{"compound": "TaMo₂BC", "space_group": "Pmc2₁", "method": "DFT-r2SCAN", "cell volume (10 atoms) [Å³]": 116.4}
{"compound": "GeSiC₂", "space_group": "R3m", "method": "SevenNet-0 (machine-learned potential)", "cell volume (hexagonal axes) [Å³]": 139.6, "number of formula units Z": 3}
{"compound": "zirconium nitride (Zr₃N)", "space_group": "R3̄c", "method": "DFT-PBE", "cell volume (hexagonal axes, Z = 6) [Å³]": 439.8}
{"compound": "CdZnS2", "space_group": "P3m1", "method": "Stillinger-Weber (force field)", "cell volume [Å³]": 265.8, "number of atoms in the cell": 12, "volume per atom [Å³]": 22.15}